Rb2K2HgAs2 (space group R-3m) / r2SCAN+rVV10 shifted to the HSE06 gap / refractive index at long wavelengths 2.34 / electronic permittivity 5.49 / refractive index at 589 nm 2.97 / birefringence at long wavelengths 0.709 / birefringence at 589 nm 1.269 / onset of direct absorption at 1 per μm 2.05 eV
Rb₂Sc₂ZrS₆ (space group C2/m, No. 12) / r2SCAN+rVV10 shifted to the HSE06 gap / refractive index at long wavelengths 2.32 / electronic permittivity 5.37 / refractive index at 589 nm 2.49 / birefringence at long wavelengths 0.201 / birefringence at 589 nm 0.289 / onset of direct absorption at 1 per μm 3.21 eV
CuFe(PO₄)₂ (space group R3, No. 146) / r2SCAN+U shifted to the HSE06 gap / refractive index at long wavelengths 2.78 / electronic permittivity 7.74 / refractive index at 589 nm 1.72 / birefringence at long wavelengths 0.167 / birefringence at 589 nm 0.102 / onset of direct absorption at 1 per μm 1.11 eV
C₁₄H₁₂Cl₃N₅Os (space group C2/c, No. 15) / r2SCAN+rVV10 shifted to the HSE06 gap / refractive index at long wavelengths 1.92 / electronic permittivity 3.70 / refractive index at 589 nm 2.01 / birefringence at long wavelengths 0.207 / birefringence at 589 nm 0.274 / Abbe number 11
Ca₄Bi₂S (space group I4/mmm, No. 139) / r2SCAN shifted to the HSE06 gap with spin–orbit coupling / refractive index at long wavelengths 3.29 / electronic permittivity 10.8 / refractive index at 589 nm 3.61 / birefringence at long wavelengths 0.265 / birefringence at 589 nm 0.166 / onset of direct absorption at 1 per μm 0.84 eV
C₁₈H₁₈N₂O₈ (space group P1̄, No. 2) / r2SCAN+rVV10 shifted to the HSE06 gap / refractive index at long wavelengths 1.72 / electronic permittivity 2.96 / refractive index at 589 nm 1.76 / birefringence at long wavelengths 0.311 / birefringence at 589 nm 0.347 / Abbe number 27
Na3NdHo2Se6 (space group C2/m) / r2SCAN+rVV10 shifted to the HSE06 gap / refractive index at long wavelengths 2.37 / electronic permittivity 5.64 / refractive index at 589 nm 2.53 / birefringence at long wavelengths 0.135 / birefringence at 589 nm 0.184 / Abbe number 11
KNaFeBr₄ (space group P2₁, No. 4) / r2SCAN+U+rVV10 shifted to the HSE06 gap / refractive index at long wavelengths 1.74 / electronic permittivity 3.04 / refractive index at 589 nm 1.78 / birefringence at long wavelengths 0.018 / birefringence at 589 nm 0.020 / Abbe number 29
KNaPrNbO₅ (space group P4/nmm, No. 129) / r2SCAN shifted to the HSE06 gap / refractive index at long wavelengths 1.87 / electronic permittivity 3.49 / refractive index at 589 nm 1.90 / birefringence at long wavelengths 0.011 / birefringence at 589 nm 0.014 / Abbe number 37
Ba₂TeO₅ (space group C2/c, No. 15) / r2SCAN shifted to the HSE06 gap / refractive index at long wavelengths 1.91 / electronic permittivity 3.65 / refractive index at 589 nm 1.94 / birefringence at long wavelengths 0.021 / birefringence at 589 nm 0.022 / Abbe number 39
KTlTeO3 (space group P-3) / r2SCAN shifted to the HSE06 gap / refractive index at long wavelengths 1.96 / electronic permittivity 3.85 / refractive index at 589 nm 2.03 / birefringence at long wavelengths 0.028 / birefringence at 589 nm 0.022 / Abbe number 20
KSr₂MnBr₈ (space group P2/m, No. 10) / r2SCAN+U+rVV10 shifted to the HSE06 gap / refractive index at long wavelengths 1.90 / electronic permittivity 3.61 / refractive index at 589 nm 1.91 / birefringence at long wavelengths 0.243 / birefringence at 589 nm 0.331 / onset of direct absorption at 1 per μm 1.34 eV
C₁₂H₁₀O₁₆Tb₂ (space group P1̄, No. 2) / r2SCAN+rVV10 shifted to the HSE06 gap / refractive index at long wavelengths 1.73 / electronic permittivity 2.99 / refractive index at 589 nm 1.76 / birefringence at long wavelengths 0.195 / birefringence at 589 nm 0.221 / Abbe number 30
NaMgBO₃ (space group C2/c, No. 15) / r2SCAN shifted to the HSE06 gap / refractive index at long wavelengths 1.59 / electronic permittivity 2.54 / refractive index at 589 nm 1.61 / birefringence at long wavelengths 0.050 / birefringence at 589 nm 0.052 / Abbe number 72
Ba2GdFeO6 (space group Fm-3m) / r2SCAN+U shifted to the HSE06 gap / refractive index at long wavelengths 2.58 / electronic permittivity 6.66 / refractive index at 589 nm 3.39 / onset of direct absorption at 1 per μm 1.99 eV / calculated onset above band gap 0.12 eV / onset of direct absorption at 10 per μm 2.09 eV
Al₂GeS₄ (space group C2/m, No. 12) / r2SCAN shifted to the HSE06 gap / refractive index at long wavelengths 2.94 / electronic permittivity 8.66 / refractive index at 589 nm 3.48 / birefringence at long wavelengths 0.406 / birefringence at 589 nm 0.790 / onset of direct absorption at 1 per μm 2.14 eV